DFT results

Crystal & Space group & Functional & High-to-low edge ratio of the lowest-lying vibrational band gap at the r2SCAN level (1 if no gap opens) & r2SCAN-calculated energy of zero-point motion [meV atom⁻¹] & r²SCAN-calculated S$_{vib}$ at 298 K [J/(mol K)] \\
\hline
Ag2BeSnSe4 & I-4 & r2SCAN, harmonic & 1.19 & 30.4 & 314.4 \\